Calculated properties

Task: estimate the PBEsol result for CaCu4Al (Cmmm).
Answer: net moment per formula unit 0.00 μB

Q: What does r2SCAN+U give for Cr$_{2}$NbO$_{6}$ (Fdd2)?
A: The net magnetic moment is 5.00 μB per formula unit.

Q: What does r2SCAN give for Cu$_{5}$LiSi$_{2}$ (Pmm2)?
A: The net magnetic moment is 0.00 μB/formula unit.

Q: What does r2SCAN+rVV10 give for thorium monotelluride (Fm$\bar{3}$m)?
A: The magnetic moment is 0.00 μB/formula unit.

Task: estimate the r2SCAN result for InMgSc$_{3}$ (Cmcm) (remark: the magnetic order is undecided).
Answer: magnetic moment 0.79 μB per formula unit

Task: estimate the r2SCAN result for As$_{3}$B$_{4}$O$_{16}$Sb (R3).
Answer: total magnetic moment 0.00 μB per formula unit

Q: What does PBE+U give for rutile NiF2 (P42/mnm)?
A: The net moment per formula unit is 0.00 μB.

Q: What does r2SCAN give for PPtTh (P$\bar{6}$m2)?
A: The total magnetic moment is 0.00 μB/formula unit.

Q: What does HSE06 give for Ag$_{16}$B$_{8}$Ga$_{8}$Se$_{31}$Te (P1)?
A: The total magnetic moment per formula unit is 0.00 μB.

Q: What does r2SCAN+U give for antifluorite CoLi$_{6}$O$_{4}$?
A: The total magnetic moment per formula unit is 0.00 μB.

Q: What does r2SCAN+rVV10 give for N$_{2}$OTi$_{6}$ (P4$_{2}$/mnm)?
A: The total magnetic moment is 0.00 μB per formula unit.

Q: What does HSE06 give for BLiSe$_{2}$ (I$\bar{4}$2d)?
A: The total spin moment is 0.00 μB/formula unit.

Q: What does PBE give for AuF$_{8}$Ir (P$\bar{4}$2$_{1}$m)?
A: The net magnetisation per formula unit is 2.81 Bohr magnetons.

Task: estimate the r2SCAN result for LiFeP (P4/nmm).
Answer: total spin moment per formula unit 0.00 μB

Task: estimate the r2SCAN result for VSn3O8 (Immm) (remark: another spin order may be lower).
Answer: magnetic moment per formula unit 1.00 μB

Q: What does PBE give for CoFeSi$_{2}$V (Pbcm) (remark: another spin order may be lower)?
A: The total spin moment is 1.98 μB/formula unit.

Task: estimate the PBE result for AlCrMn$_{2}$N (P4/mmm) (remark: another spin order may be lower).
Answer: total spin moment 2.67 μB per formula unit

Task: estimate the r2SCAN+rVV10 result for Rh$_{2}$Sb$_{2}$Sn (P6$_{3}$/mmc).
Answer: magnetic moment 0.00 μB per formula unit

Task: estimate the r2SCAN result for MgMn$_{2}$ (P6$_{3}$/mmc).
Answer: magnetic moment 0.00 μB per formula unit

Task: estimate the r2SCAN result for Li2AgTaTe4 (P-42m).
Answer: magnetic moment 0.00 μB/formula unit

Q: What does r2SCAN give for As$_{7}$C$_{8}$LiTi$_{16}$ (P$\bar{6}$m2) (remark: the magnetic order is undecided)?
A: The magnetic moment per formula unit is 1.19 μB.

Task: estimate the r2SCAN+U result for Mn(HSO4)2 (P21/c).
Answer: total spin moment 0.00 μB per formula unit

Task: estimate the r2SCAN result for CaPt$_{2}$Si (I4/mcm).
Answer: net moment per formula unit 0.00 μB

Task: estimate the r2SCAN result for FeHf$_{2}$Tc (Fm$\bar{3}$m).
Answer: total magnetic moment 0.00 μB per formula unit

Q: What does r2SCAN give for Pd$_{2}$Ta (Cmcm) (remark: the magnetic order is undecided)?
A: The total magnetic moment is 0.4 μB/formula unit.

Task: estimate the r2SCAN result for CaCl$_{5}$Fe (C2/c) (remark: not the ground state).
Answer: total spin moment per formula unit 5.00 μB

Task: estimate the r2SCAN+U result for K$_{2}$O$_{3}$V (Cmcm) (remark: the magnetic order is undecided).
Answer: net magnetic moment 1.00 μB per formula unit

Task: estimate the PBE result for allabogdanite (Fe2P) (Pnma).
Answer: total magnetic moment 1.68 μB per formula unit

Q: What does PBEsol+SOC give for Co$_{2}$FeSi (Pm$\bar{3}$m) (remark: another spin order may be lower)?
A: The net magnetic moment is 4.97 μB per formula unit.

Q: What does r2SCAN give for Cu$_{4}$MnSe$_{3}$Te (Cm) (remark: another spin order may be lower)?
A: The magnetic moment is 3.31 μB/formula unit.

Task: estimate the r2SCAN result for AlMoV$_{2}$ (P4/mmm).
Answer: net moment per formula unit 0.00 μB

Q: What does r2SCAN give for Cu$_{3}$K$_{2}$O$_{8}$Si$_{4}$Te$_{2}$ (P$\bar{3}$m1)?
A: The total magnetic moment per formula unit is 0.00 μB.